First-principles data

PBE0 predicts that Li2Y2ScAlP2N8 (P-4) has a unit-cell volume of 186.2 Å³ and a number of formula units Z of 1.
SevenNet-l3i5+D3(BJ) (machine-learned potential) predicts that tetragonal SnZn2S4 (I-4) has a unit cell volume of 305.8 Å³, a number of atoms in the cell of 14 and a volume per atom of 21.84 Å³.
HSE06+D3 gives trigonal Y2CH2 (P-3m1) a unit cell volume of 66.95 Å³, a number of atoms in the cell of 5 and a volume per atom of 13.39 Å³.
DFT-PBEsol predicts that BaCoAgIn2 (I4mm) has a unit-cell volume (Z = 2) of 235.8 Å³ and a volume per atom of 23.58 Å³.
hybrid DFT (HSE06) gives tetragonal InHgMgCuS4 (I-4) a unit cell volume (16 atoms) of 365.6 Å³.
DFT (r2SCAN) predicts that triclinic Ti8GeSi7 (P-1) has a volume of the unit cell of 476.2 Å³, a number of formula units Z of 2 and a volume per atom of 14.88 Å³.
DFT-PBEsol gives rhombohedral Al4GaN2Sb3 (R3m) a unit cell volume (hexagonal axes, Z = 3) of 629.0 Å³ and a volume per atom of 20.97 Å³.
DFT-PBE predicts that GaAl3As4 (Pm) has a unit cell volume (8 atoms) of 189.5 Å³.
DFT (LDA) predicts that W2Al (I4/mcm) has a unit-cell volume (Z = 4) of 177.6 Å³ and a volume per atom of 14.80 Å³.
DFT-PBEsol gives tetragonal GaNiCoTa (P42/mmc) a volume of the unit cell (Z = 2) of 102.2 Å³.
r2SCAN+D4 gives γ-indium monoselenide (R3m) a unit-cell volume (hexagonal axes) of 357.8 Å³ and a number of atoms in the cell of 12.
r2SCAN+D4 predicts that trigonal AgLaRb2I6 (P-3m1) has a unit cell volume of 439.8 Å³ and a number of formula units Z of 1.
r2SCAN+rVV10 gives Ca2CeCl8 (C2/m) a volume of the unit cell of 598.0 Å³ and a number of formula units Z of 2.
r2SCAN+D4 predicts that In (Im-3m) has a conventional cell volume of 52.45 Å³ and a number of atoms in the cell of 2.
DFT (r2SCAN) gives monoclinic Mg2GeS2Cl2 (P21/m) a volume of the unit cell (14 atoms) of 335.2 Å³.
DFT-PBEsol predicts that orthorhombic HgCdMgTe3 (Imm2) has a unit cell volume (Z = 2) of 408.9 Å³ and a volume per atom of 34.07 Å³.